r2SCAN predicts that YTiH6 (Fm-3m) has a net magnetic moment μ of 0.12 μB per atom.